Simulation summary

ordered ZnTe0.5Se0.5 (space group No. 122), (110) surface plane, Zn-terminated, with TeSe beneath; r2SCAN+rVV10; tensile surface stress τ averaged over in-plane directions 0.4 N/m
AgMo6Te6 (space group No. 12), (001) surface plane, terminated by half a layer of Ag, with Te beneath; r2SCAN+rVV10; tensile surface stress τ averaged over in-plane directions -0.1 N/m
CsCl-type AuZn, (100) surface plane, terminated by half a layer of Zn, with Au beneath; DFT (r2SCAN); tensile surface stress τ averaged over in-plane directions 1.4 N/m
Ba2SnSbSe5 (space group No. 36), (100) surface plane, terminated by half a layer of Ba2SnSbSe5, with Ba2SnSbSe5 beneath; r2SCAN+rVV10; tensile surface stress τ averaged over in-plane directions -0.1 N/m
BaRh2 (space group Fd-3m), (100) surface, ending in half a plane of Rh over Ba; DFT (r2SCAN); tensile surface stress τ averaged over in-plane directions 1.1 N/m
Co2Pt (space group C2/m), (100) surface, ending in CoPt over 2 Co; DFT (r2SCAN); tensile surface stress τ averaged over in-plane directions 2.9 N/m
LaNi2Al5 (space group No. 71), (011) surface plane, terminated by half a layer of La, with Al beneath; DFT (r2SCAN); tensile surface stress τ averaged over in-plane directions 1.4 N/m
ScRhGa2 (space group No. 63), (021) surface plane, Sc-terminated, with Ga beneath; DFT (r2SCAN); tensile surface stress τ averaged over in-plane directions 0.7 N/m
Sr2W2N5 (space group No. 12), (100) surface plane, N-terminated, with W beneath; DFT (r2SCAN); tensile surface stress τ averaged over in-plane directions 3.8 N/m
Y2Rh2In3 (space group No. 12), (010) surface plane, Y2Rh2In3-terminated, with Y2Rh2In3 beneath; DFT (r2SCAN); tensile surface stress τ averaged over in-plane directions 1.6 N/m
CePt (space group No. 63), (010) surface plane, Ce-terminated, with Pt beneath; DFT (r2SCAN); tensile surface stress τ averaged over in-plane directions 1.3 N/m
CsNbB2O6 (space group No. 31), (110) surface plane, B-terminated, with 2 O beneath; DFT (r2SCAN); tensile surface stress τ averaged over in-plane directions -0.7 N/m